Calculated properties

According to DFT (r2SCAN), alpha-rhombohedral boron (B) (5 GPa) has an entropy (298.15 K) of 4.975 J/(mol K). In the lab, B (β, R-3m) at ambient pressure shows a standard entropy of 5.86 J/(mol K) (298.15 K).
At the DFT (r2SCAN) level, MgLaAgP2 (P3m1) shows an entropy (298.15 K) of 160.50 J/(mol K).
At the DFT (r2SCAN) level, Al₂Se₅ (I4/m, no. 87) shows an entropy (298.15 K) of 236.81 J/(mol K).
At the PET-OMAD-S (machine-learned potential) level, Sr₂OTe (P4/nmm, no. 129) shows an entropy (298.15 K) of 149.12 J/(mol K).
According to DFT-PBEsol, δ′-niobium nitride (NbN) has an entropy (298.15 K) of 30.76 J/(mol K). Experimentally, NbN (phase not stated) has a standard entropy of 34.52 J/(mol K) (298 K).
At the PET-OMAD-S (machine-learned potential) level, Sc₂AsSe (P4/mmm, no. 123) shows an entropy (298.15 K) of 121.28 J/(mol K).
According to PET-OMAD-S (machine-learned potential), SrSe (strontium selenide) (P6₃/mmc, no. 194) has an entropy (298.15 K) of 83.08 J/(mol K).
At the DFT-PBEsol level, V₂Sn (I4/mmm, no. 139) shows an entropy (298.15 K) of 85.29 J/(mol K).
At the DFT (r2SCAN) level, TlInS₂ (thallium indium disulfide) (R3m, no. 160) shows an entropy (298.15 K) of 161.68 J/(mol K).
According to DFT (r2SCAN), Tl₂Se₅ (I4/m, no. 87) has an entropy (298.15 K) of 323.33 J/(mol K).
According to DFT (r2SCAN), Ga₃AsSb₂ (P3m1, no. 156) has an entropy (298.15 K) of 215.88 J/(mol K).
According to DFT (r2SCAN), NiCo₃Si₄ (R3, no. 146) has an entropy (298.15 K) of 167.52 J/(mol K).
At the DFT-PBEsol level, SrAl2C2 (P-3m1) shows an entropy (298.15 K) of 85.75 J/(mol K).
According to PET-OMAD-S (machine-learned potential), ordered Sn₀.₂₅Si₀.₂₅Ge₀.₅ (P4̄m2, no. 115) has an entropy (298.15 K) of 33.74 J/(mol K).
At the PET-OMAD-S (machine-learned potential) level, ordered Ga₀.₅Al₀.₅Sb (P3m1, no. 156) shows an entropy (298.15 K) of 73.40 J/(mol K).
According to PET-OMAD-S (machine-learned potential), ordered In₀.₅Ga₀.₅S (I4/mcm, no. 140) has an entropy (298.15 K) of 69.38 J/(mol K).